Simulation summary

r2SCAN predicts that the (110) surface of L12 Mn3Ir [Pm-3m] (ending in MnIr over 2 Mn) has a work function of 4.22 eV.

r2SCAN shifted to the HSE06 gap gives NdGdS3 [Cmcm, no. 63] (remark: 4f levels left out) a calculated optical absorption onset relative to E_g of 1.11 eV, an optical absorption edge at 10 μm⁻¹ (direct transitions only) of 3.14 eV, an α at 589 nm (direct transitions only) of 0.088 per μm and an ideal PCE at 0.5 μm absorber thickness (direct transitions only) of 8.0 %.

r2SCAN+U predicts that Cr2TcAsO6 [P1, no. 1] has an E_hull of 270 meV per atom and a calculated density of 5.42 g/cm3.

r2SCAN predicts that the (110) facet of NaLiZnSe2 [C2/m, no. 12] (3.8 Å film) has an E_surf of 0.35 J m-2.

r2SCAN predicts that CaZn3As3 [P63mc] has a calculated bandgap energy of 0.00 eV.

r2SCAN with hybrid band edges predicts that amorphous Si0.7Be0.3O1.7/1L-MoS2 (remark: a learned potential made the glass; this method failed its lab check) has an electron barrier height of 3.12 eV and a hole barrier height of 3.838 eV.

r2SCAN+rVV10 predicts that Fr6I2Br3 [C2/m, no. 12] has a Fr–Br nearest-neighbor distance of 3.69 Å and a Fr–I nearest-neighbor distance of 3.88 Å.

LDA gives NaP3O8 [C2/m, no. 12] a ΔH_f of -2.35 eV per atom.